Simulation summary

compound	symmetry	theory	remark	result
glassy Ta$_2$O$_5$-HfO$_2$-Y$_2$O$_3$ (30.5 mol% HfO$_2$ and 11.9 mol% Y$_2$O$_3$, balance Ta$_2$O$_5$)	-	r2SCAN+rVV10	a learned potential made the glass	vibrational entropy at 300 K 2.48 k_B per atom; zero-point energy 69.9 meV/atom
Al$_2$Fe$_3$B$_2$	Cmmm	DFT-r2SCAN	-	isochoric heat capacity (50 K) 9.8 J/(mol K); isochoric heat capacity (100 K) 49.0 J/(mol K); isochoric heat capacity (200 K) 106.4 J/(mol K); isochoric heat capacity (298 K) 133.7 J/(mol K); isochoric heat capacity (600 K) 161.7 J/(mol K); isochoric heat capacity (1000 K) 169.4 J/(mol K)